First-principles data

Compound, Symmetry, Functional, Mean discharge potential against lithium with a lower cut-off of 1.5 V [V], Capacity for lithium uptake on discharge to 1.5 V [mAh/g], Volumetric change when discharged against lithium to a 1.5 V cut-off [%]
rhombohedral MnMgF₆, No. 148, r2SCAN, 2.96, 555, 18